Computed values

Calculations on barium zinc silicide (Ba₂ZnSi₃) (space group #69) with r²SCAN, from the optical spectrum yield a free-carrier plasma energy of 2.69 eV.